Calculated properties

tetragonal CoVMoO6 (P42nm) | r²SCAN+rVV10 | unit-cell volume 185.4 Å³ | number of formula units Z 2 | volume per atom 10.30 Å³
rhombohedral Zr4MoN5 (R-3m) | PBE | conventional cell volume (hexagonal axes, 30 atoms) 354.0 Å³